First-principles data

HSE06 gives Y2Ti2O5Se2 (space group I4/mmm) a magnetic moment per atom of 0.00 μ_B/atom. r²SCAN predicts that Ca₄GeSeS₄ (space group I4) has a magnetic moment per atom of 0.00 μ_B/atom.